Simulation summary

| compound | space group | theory | result |
|---|---|---|---|
| NiCrTeO6 | P-31c | r²SCAN+U | electrons per atom (filled shells, Ni 3d) 8.2; band centre from the Fermi level (filled shells, Ni 3d) -2.90 eV; electrons per atom (filled shells, Cr 3d) 3.9; band centre from the Fermi level (filled shells, Cr 3d) -3.09 eV; electrons per atom (filled shells, Te 5s) 0.7; band centre from the Fermi level (filled shells, Te 5s) -10.04 eV |
| orthorhombic ScMo3B4 | Amm2, #38 | r²SCAN | electrons per atom (filled shells, Sc 3d) 2.0; band centre from the Fermi level (filled shells, Sc 3d) -2.74 eV; electrons per atom (filled shells, Mo 4d) 5.1; band centre from the Fermi level (filled shells, Mo 4d) -3.36 eV; electrons per atom (filled shells, B 2p) 2.5; band centre from the Fermi level (filled shells, B 2p) -4.69 eV |
| orthorhombic NiTi2O5 | Cmcm, #63 | r²SCAN+U | electrons per atom (filled shells, Ni 3d) 8.2; band centre from the valence band top (filled shells, Ni 3d) -2.72 eV; electrons per atom (filled shells, Ti 3d) 1.9; band centre from the valence band top (filled shells, Ti 3d) -3.84 eV; electrons per atom (filled shells, O 2p) 5.0; band centre from the valence band top (filled shells, O 2p) -3.16 eV |
| EuY2Cu2Al7 | R-3m | r²SCAN | electrons per atom (filled shells, Eu 5d) 2.0; band centre from the Fermi level (filled shells, Eu 5d) -2.67 eV; electrons per atom (filled shells, Eu 4f) 6.8; band centre from the Fermi level (filled shells, Eu 4f) -0.34 eV; electrons per atom (filled shells, Y 4d) 2.2; band centre from the Fermi level (filled shells, Y 4d) -1.82 eV |
| tetragonal Sr2PdAu4Sn3 | P-4m2, #115 | r²SCAN | electrons per atom (filled shells, Sn 5p) 3.2; band centre from the Fermi level (filled shells, Sn 5p) -2.98 eV |
| trigonal K2RhN2 | P-3m1, #164 | r²SCAN | electrons per atom (filled shells, K 3p) 6.0; band centre from the Fermi level (filled shells, K 3p) -16.00 eV; electrons per atom (filled shells, Rh 4d) 8.1; band centre from the Fermi level (filled shells, Rh 4d) -2.34 eV; electrons per atom (filled shells, N 2p) 3.4; band centre from the Fermi level (filled shells, N 2p) -6.80 eV |
| rhombohedral CoSc2SnO6 | R3, #146 | r²SCAN+U | electrons per atom (filled shells, Sn 5p) 0.9; band centre from the valence band top (filled shells, Sn 5p) -4.23 eV; electrons per atom (filled shells, O 2p) 5.1; band centre from the valence band top (filled shells, O 2p) -2.60 eV |
| tetragonal Ca2PdF6 | P42/mnm, #136 | r²SCAN | electrons per atom (filled shells, Pd 4d) 8.3; band centre from the valence band top (filled shells, Pd 4d) -1.37 eV; electrons per atom (filled shells, F 2p) 5.8; band centre from the valence band top (filled shells, F 2p) -3.26 eV |
| orthorhombic LaYRu2Zn | Imm2, #44 | r²SCAN | electrons per atom (filled shells, La 5d) 2.4; band centre from the Fermi level (filled shells, La 5d) -2.24 eV; electrons per atom (filled shells, La 4f) 0.2; band centre from the Fermi level (filled shells, La 4f) -1.45 eV; electrons per atom (filled shells, Y 4d) 2.0; band centre from the Fermi level (filled shells, Y 4d) -2.07 eV |
| tetragonal ScZrIn2 | P4/mmm, #123 | r²SCAN | electrons per atom (filled shells, In 5p) 2.4; band centre from the Fermi level (filled shells, In 5p) -2.66 eV |
| tetragonal Cs4Pb3Cl10 | I4/mmm, #139 | r²SCAN+rVV10 | electrons per atom (filled shells, Cs 5p) 6.0; band centre from the valence band top (filled shells, Cs 5p) -8.04 eV; electrons per atom (filled shells, Pb 6s) 1.9; band centre from the valence band top (filled shells, Pb 6s) -6.68 eV; electrons per atom (filled shells, Pb 6p) 1.3; electrons per atom (filled shells, Cl 3p) 5.6 |
| orthorhombic VSnSb | Fddd, #70 | r²SCAN | electrons per atom (filled shells, V 3d) 4.1; band centre from the Fermi level (filled shells, V 3d) -1.77 eV; electrons per atom (filled shells, Sn 5s) 1.5; band centre from the Fermi level (filled shells, Sn 5s) -7.27 eV; electrons per atom (filled shells, Sn 5p) 2.7; band centre from the Fermi level (filled shells, Sn 5p) -3.35 eV |
| triclinic PdC10N2H8Cl4 | P-1, #2 | r²SCAN+rVV10 | electrons per atom (filled shells, N 2p) 3.1; band centre from the valence band top (filled shells, N 2p) -5.48 eV; electrons per atom (filled shells, H 1s) 0.6; band centre from the valence band top (filled shells, H 1s) -6.62 eV; electrons per atom (filled shells, Pd 4d) 8.7; band centre from the valence band top (filled shells, Pd 4d) -1.87 eV |
| monoclinic RbGa2P5O16 | Pc, #7 | r²SCAN | electrons per atom (filled shells, Rb 4p) 6.0; band centre from the valence band top (filled shells, Rb 4p) -8.25 eV; electrons per atom (filled shells, Ga 4s) 0.5; band centre from the valence band top (filled shells, Ga 4s) -7.54 eV; electrons per atom (filled shells, Ga 4p) 0.8; band centre from the valence band top (filled shells, Ga 4p) -5.34 eV |
| L21 Ni2MnGe | - | r²SCAN | electrons per atom (filled shells, Ge 4p) 3.4; band centre from the Fermi level (filled shells, Ge 4p) -4.75 eV |
| trigonal CaPtGeO6 | P-31c, #163 | r²SCAN | electrons per atom (filled shells, Pt 5d) 7.2; band centre from the valence band top (filled shells, Pt 5d) -4.78 eV; electrons per atom (filled shells, Ge 4s) 0.6; band centre from the valence band top (filled shells, Ge 4s) -7.35 eV; electrons per atom (filled shells, Ge 4p) 0.9; band centre from the valence band top (filled shells, Ge 4p) -4.79 eV |